DFT results

With r²SCAN with HSE06 band edges, we obtain for H₄K₂Mg in I4/mmm, #139 a p type limit above valence band of 1.99 eV and a n type limit below conduction band of 0.32 eV.
With r²SCAN+rVV10, we obtain for melt-quenched amorphous 62HfO₂·38SiO₂ (remark: a learned potential made the glass) a density of 6.748 g/cm³, a Young's modulus of 101.951 GPa, a mean coordination of the cations of 5.433, a mean bond length of 1.975 Å and a formation energy of -3.403 eV/atom.